DFT results

AlSc$_2$YN$_4$ (Pm, no. 6)
functional: DFT (PBEsol)
unit cell volume (Z = 1): 107.2 Å³
volume per atom: 13.40 Å³

InAlN$_2$ (R-3m, no. 166)
functional: DFT (PBE)
unit cell volume (hexagonal axes): 130.0 Å³
number of formula units Z: 3
volume per atom: 10.84 Å³

NbOCl2 (C2)
functional: vdW-DF-cx
unit cell volume: 328.5 Å³
number of formula units Z: 4

Ni$_3$Ir$_3$Hf$_2$ (Pmmm, no. 47)
functional: MACE-MPA-0 (machine-learned potential)
unit cell volume: 115.8 Å³
number of atoms in the cell: 8

GaFe$_2$ (P6$_2$22, no. 180)
functional: DFT (r2SCAN)
unit cell volume: 112.8 Å³
number of atoms in the cell: 9
volume per atom: 12.53 Å³

TiZrSe$_4$ (P2/m, no. 10)
functional: rVV10
unit cell volume: 145.3 Å³
number of formula units Z: 1

VAg$_2$BaS$_4$ (I222, no. 23)
functional: DFT (PBEsol)
unit cell volume (Z = 2): 359.6 Å³

RbCs$_2$Br$_3$F$_6$ (C2/m, no. 12)
functional: r2SCANh
unit cell volume (Z = 2): 710.1 Å³

CoSc$_3$C$_4$ (Immm, no. 71)
functional: DFT (r2SCAN)
unit cell volume (16 atoms): 176.8 Å³
volume per atom: 11.05 Å³

AlInTe$_3$ (Cc, no. 9)
functional: DFT (r2SCAN)
unit cell volume: 698.6 Å³
number of formula units Z: 4
volume per atom: 34.93 Å³

hawleyite (cadmium sulfide)
functional: PET-OMat-S+D3(BJ) (machine-learned potential)
unit cell volume (8 atoms): 201.5 Å³

PtSnS (R3)
functional: r2SCAN+rVV10
unit cell volume (hexagonal axes): 693.4 Å³
number of formula units Z: 12

CuMg$_2$GeO$_4$ (Cm, no. 8)
functional: DFT (PBEsol)
unit cell volume (Z = 2): 164.5 Å³
volume per atom: 10.28 Å³

HgMg$_2$N$_2$ (I4/mmm, no. 139)
functional: DFT (r2SCAN)
unit cell volume (10 atoms): 129.3 Å³

BiGdBa$_2$O$_6$ (C2/m, no. 12)
functional: DFT (PBE)
unit cell volume: 331.4 Å³
number of atoms in the cell: 20

Ta$_5$Sc (P-62m, no. 189)
functional: DFT (PBEsol)
unit cell volume (6 atoms): 111.6 Å³
volume per atom: 18.61 Å³

SnPdZr (P6$_3$mc, no. 186)
functional: r2SCAN+rVV10
unit cell volume: 120.6 Å³
number of formula units Z: 2
volume per atom: 20.10 Å³

LuPt2Si2 (C2/m)
functional: DFT (r2SCAN)
unit cell volume: 169.8 Å³
number of atoms in the cell: 10

ordered HfS$_{0.5}$Se$_{1.5}$ (P2/m, no. 10)
functional: PET-OMat-S+D3(BJ) (machine-learned potential)
unit cell volume: 284.2 Å³
number of atoms in the cell: 12
volume per atom: 23.68 Å³

WMo2ReSe8 (Pmm2)
functional: GFN1-xTB (tight binding)
remark: doubtful: it relaxed to a cell whose proportions differ from the given one's by over 8%
unit cell volume (Z = 1): 232.0 Å³

IrRuO$_4$ (Cmmm, no. 65)
functional: hybrid DFT (HSE06)
unit cell volume: 123.8 Å³
number of atoms in the cell: 12

VRb$_3$S$_4$ (I-43m, no. 217)
functional: r2SCAN+rVV10
unit cell volume (Z = 2): 487.0 Å³

Ti$_6$Sr$_2$O$_{13}$ (C2/m, no. 12)
functional: r2SCAN+U
unit cell volume: 520.4 Å³
number of atoms in the cell: 42
volume per atom: 12.39 Å³

VMg$_2$F$_6$ (P4$_2$/mnm, no. 136)
functional: r2SCAN+U
unit cell volume (Z = 2): 205.2 Å³

TaW$_3$Si$_8$ (P4/mmm, no. 123)
functional: r2SCAN+SOC
unit cell volume (12 atoms): 163.9 Å³

Mg2Cu (Fddd)
functional: rVV10
unit cell volume: 873.1 Å³
number of atoms in the cell: 48

GaB4As5 (Cm)
functional: PET-MAD-S 1.6 (machine-learned potential)
unit cell volume: 304.3 Å³
number of formula units Z: 2

Ge$_4$Te$_3$Se (Pm-3m, no. 221)
functional: SevenNet-0 (machine-learned potential)
unit cell volume: 209.3 Å³
number of formula units Z: 1
volume per atom: 26.17 Å³

AuRb$_3$I$_2$ (Immm, no. 71)
functional: vdW-DF2
unit cell volume: 588.9 Å³
number of atoms in the cell: 12

PbLi$_2$GeCl$_6$ (R3, no. 146)
functional: vdW-DF3-opt2
unit cell volume (hexagonal axes): 701.9 Å³
number of formula units Z: 3
volume per atom: 23.40 Å³

HfMo2 (Fd-3m)
functional: DFT (r2SCAN)
unit cell volume (Z = 8): 430.8 Å³

AlZnMg$_6$ (Amm2, no. 38)
functional: OFR2
unit cell volume: 317.7 Å³
number of formula units Z: 2
volume per atom: 19.85 Å³